Compound & Symmetry & Method & Result \\
\hline
ScLaH$_{2}$I$_{4}$ & C2/m & rVV10 & unit cell volume 870.4 Å³; number of formula units Z 4; volume per atom 27.20 Å³ \\
V5Ag & P2/m & HSE12 & unit cell volume 82.04 Å³; number of atoms in the cell 6 \\
Ni$_{3}$Si$_{2}$P$_{2}$ & C2/m & GGA-PBE & volume of the conventional unit cell 181.7 Å³; number of formula units Z 2; volume per atom 12.98 Å³ \\
WSnO$_{5}$ & Amm2 & GGA-PBEsol & cell volume V 195.7 Å³; number of formula units Z 2 \\
CaKCO$_{3}$F & P$\bar{6}$m2 & SevenNet-l3i5 (machine-learned potential) & cell volume (7 atoms) 104.2 Å³; volume per atom 14.88 Å³ \\
Ga$_{4}$InAsSb$_{4}$ & Cm & HSE & unit cell volume 575.1 Å³; number of atoms in the cell 20; volume per atom 28.76 Å³ \\
Fr$_{2}$CuIrC$_{6}$N$_{6}$ & Fm$\bar{3}$m & r2SCAN+rVV10 & unit-cell volume (Z = 4) 1216 Å³ \\
Sc$_{3}$GaN$_{4}$ & R$\bar{3}$m & r²SCAN & volume of the conventional unit cell (hexagonal axes, 24 atoms) 262.7 Å³ \\
orthorhombic AlGdO$_{3}$ & - & rigid-ion Morse (force field) & unit cell volume 213.7 Å³; number of formula units Z 4 \\
SiCP$_{2}$ & Pmn2$_{1}$ & GGA-PBEsol & cell volume (8 atoms) 114.5 Å³ \\
β-PtO2 & Pnnm & GGA-PBE & unit cell volume 66.30 Å³; number of atoms in the cell 6; volume per atom 11.05 Å³ \\
AlScO$_{3}$ & P2$_{1}$/m & r2SCAN+rVV10 & cell volume (Z = 2) 117.7 Å³; volume per atom 11.77 Å³ \\
ScMgCu$_{2}$Ba$_{4}$O$_{5}$Te$_{2}$F & P4/nmm & HSE06+D3 & unit-cell volume (32 atoms) 576.3 Å³ \\
SnSb & P4/mmm & GGA-PBEsol & cell volume V 56.59 Å³; number of formula units Z 1 \\
Li2In3Bi3 & R3m & r²SCAN & cell volume (hexagonal axes) 766.8 Å³; number of formula units Z 3 \\
Pt$_{2}$B & P$\bar{3}$m1 & r²SCAN & unit cell volume (3 atoms) 39.51 Å³ \\